Computed values

formula  space group  method  result
Ta3TiRh2  P4mm  DFT (LDA)  unit-cell volume (Z = 1) 94.34 Å³
Zr3Hf3Ge2P  P-62m  DFT-r2SCAN  unit cell volume (Z = 1) 172.3 Å³
orthorhombic LiTlCdCl4  Cmc2_1  DFT-r2SCAN  volume of the conventional unit cell (Z = 4) 713.2 Å³; volume per atom 25.47 Å³
orthorhombic Cs2BaTe2  Ibam  PET-OMAD-S+D3(BJ) (machine-learned potential)  unit cell volume (20 atoms) 1022 Å³
Ni3Au3Sn2  Pm  PET-OMat-S (machine-learned potential)  cell volume V 129.4 Å³; number of atoms in the cell 8; volume per atom 16.17 Å³
BeHgS2  P4/mmm  DFT-PBE  unit cell volume 71.42 Å³; number of atoms in the cell 4; volume per atom 17.86 Å³
trigonal PbCaSb4O12  P-31m  PET-MAD-S 1.6 (machine-learned potential)  volume of the conventional unit cell 254.4 Å³; number of atoms in the cell 18
rhombohedral Pd3Bi2O2  R-3m  SevenNet-l3i5 (machine-learned potential)  cell volume V (hexagonal axes, Z = 3) 398.7 Å³
trigonal LaLuO3  P3m1  SCAN  volume of the conventional unit cell (5 atoms) 71.50 Å³
tetragonal PrFeGe3  I4mm  DFT-r2SCAN  conventional cell volume (10 atoms) 188.8 Å³
tetragonal Pb2ZrNbO6  P4/mmm  DFT-PBEsol  unit cell volume (Z = 1) 137.0 Å³; volume per atom 13.70 Å³
LiBa2AgP2  P-6m2  r2SCAN+rVV10  unit cell volume 153.1 Å³; number of atoms in the cell 6